Calculated properties

DFT (r2SCAN) run on K1 Nb13 O33 (No. 47) finished: ΔEf = -2.86 eV atom⁻¹
r²SCAN+U run on Ag2 Ni1 O2 (No. 166) finished: Ag-projected mean phonon frequency = 110 cm^-1, Ni-projected mean phonon frequency = 256 cm^-1, O-projected mean phonon frequency = 306 cm^-1
DFT (r2SCAN) run on gamma-NaBH4 finished: average on-site harmonic force constant for sodium = 26 N/m, average on-site harmonic force constant for boron = 502 N/m, average on-site harmonic force constant for hydrogen = 143 N/m
hybrid DFT (HSE06) run on elpasolite Rb2NaErF6 (remark: 4f levels left out) finished: calculated electronic band gap = 8.89 eV
r²SCAN shifted to the HSE06 gap run on Hf1 N3 Ta1 (No. 62) finished: refractive index n along [100] at λ = 589 nm = 3.86, refractive index along the b axis at 589 nm = 4.17, refractive index n in the crystallographic c direction at λ = 589 nm = 3.32
DFT (r2SCAN) run on Ca2 Ir1 O6 Sn1 (No. 14) finished: slope of Eg versus pressure = -1.4 meV/GPa, calculated hydrostatic deformation potential of the gap (dE_g/dlnV) = 0.24 eV, calculated volume deformation potential of the minimum direct band gap = 0.72 eV, slope of ln(magnetic moment) vs. ln(volume) = 0.28, bulk modulus (K) = 176 GPa
DFT (r2SCAN) run on Ca1 Mg14 Y1 (No. 187) finished: real part of the relative permittivity at 633 nm = -24, imaginary dielectric function ε2(633 nm) = 11
AM05 run on β-PbO2 (No. 136) finished: calculated electronic band gap = 0.00 eV [experimental value: optical gap = 1.7 eV (β)]
DFT (r2SCAN) run on NbV2Mo (Pmma) finished: Mo quadrupolar coupling constant CQ (absolute value) = 2.29 MHz, highest nuclear quadrupole resonance frequency of molybdenum = 0.620 MHz
DFT (r2SCAN) run on Cr1 Rh1 V4 (No. 65) finished: minimum V–V interatomic distance = 2.55 angstrom, V–Cr nearest-neighbor distance = 2.56 angstrom, V–Rh nearest-neighbor distance = 2.56 angstrom
DFT (r2SCAN) run on Ba1 O5 Ti2 (001) (No. 63) (remark: perhaps lowered by a distortion) finished: γ_surf = 0.44 J/m2
DFT (r2SCAN) run on Ca1 Ga1 Li1 P2 (No. 12) finished: b-axis electron effective mass = 0.13 m0, electron effective mass at 14° from c* = 2.3 m0, electron effective mass me* at 14° from a = 3.8 m0
r²SCAN with HSE06 band edges run on Ag2 Al1 B1 S4 (No. 82), Al vacancy (V_Al) finished: E(+/0) - E_VBM = 0.89 eV, E_CBM - E(+/0) = 2.34 eV, E(0/−) - E_VBM = 1.21 eV, E_CBM - E(0/−) = 2.02 eV, E(−/2−) - E_VBM = 1.21 eV, E_CBM - E(−/2−) = 2.02 eV
DFT (r2SCAN) run on F6 K1 Na1 Ru1 (No. 163) finished: valence-band separation Ev1 − Ev2 within the VBM spin channel = 0.00 eV, energy separation between the spin-up and spin-down valence-band maxima = 0.72 eV
DFT-PBEsol run on Hf1 P6 Y5 (No. 12) finished: average DOS within approximately ±0.4 eV of the Fermi level = 0.173 states/eV per atom, Voigt–Reuss–Hill shear modulus = 69.13 GPa, Hill Young's modulus EH = 169.0 GPa, polycrystalline Poisson's ratio ν (Hill average) = 0.222, polycrystalline longitudinal sound velocity = 6.030 km s⁻¹, S-wave velocity of the polycrystalline material = 3.604 km s⁻¹
HSE06 + SOC run on ordered Mg0.5Zn0.5S (No. 26), p-type carriers finished: Seebeck coefficient at 900 K and a carrier concentration of 1e+18 cm⁻³ = 772 μV K⁻¹, Seebeck coefficient at 900 K and a carrier concentration of 1e+19 cm⁻³ = 574 μV K⁻¹, Seebeck coefficient at 900 K and a carrier concentration of 1e+20 cm⁻³ = 377 μV K⁻¹, Seebeck coefficient at 900 K and a carrier concentration of 1e+21 cm⁻³ = 189 μV K⁻¹